{"formula": "chalcopyrite-type ZnGeP2", "case": "gap: HSE06, wavelength: 589, thickness: 500", "measured": "refractive index = 3.14 (at 2300 nm), size of the birefringence = 0.039 (single crystal, positive uniaxial)", "xc": "r²SCAN with independent particles and HSE06's gap, at long wavelengths", "static refractive index in the independent-particle approximation": 3.15, "static birefringence Δn (IPA)": 0.022}